Computed values

PET-OMat-S (machine-learned potential) run on Co2NiRu (space group P4/mmm) (remark: not the ground state) finished: unit-cell volume (Z = 1) = 46.36 Å³
r2SCAN meta-GGA run on CeScSi-type GeTbTi finished: unit-cell volume = 254.9 Å³, number of atoms in the cell = 12
r2SCAN meta-GGA run on hexagonal-diamond germanium finished: unit cell volume (4 atoms) = 91.57 Å³, volume per atom = 22.89 Å³
r2SCAN meta-GGA run on ZrTi2Mn3 (space group R3m) finished: cell volume (hexagonal axes) = 293.4 Å³, number of atoms in the cell = 18, volume per atom = 16.30 Å³
r2SCAN meta-GGA run on CuMgAuO2 (space group Amm2) finished: unit cell volume = 1859 Å³, number of formula units Z = 32, volume per atom = 11.62 Å³
MACE-MPA-0 (machine-learned potential) run on S4SnZr (space group Imma) finished: unit-cell volume = 582.2 Å³, number of atoms in the cell = 24
AM05 run on LiRhS2 (space group P-3m1) finished: cell volume = 62.21 Å³, number of atoms in the cell = 4
GGA-PBE run on GaAlP2 (space group P3m1) finished: unit cell volume = 83.49 Å³, number of formula units Z = 1
r2SCAN+D4 run on PtTeSe (space group P21/m) finished: volume of the unit cell (6 atoms) = 139.6 Å³
PET-MAD-S 1.6 (machine-learned potential) run on AuCl6Cs2Y (space group Fm-3m) finished: cell volume = 1235 Å³, number of atoms in the cell = 40, volume per atom = 30.89 Å³
r2SCAN meta-GGA run on quartz (silicon dioxide) (space group P3221) finished: unit cell volume (9 atoms) = 113.7 Å³, volume per atom = 12.63 Å³
r2SCAN meta-GGA run on Co5GeMn6 (space group Cmmm) finished: cell volume = 290.9 Å³, number of formula units Z = 2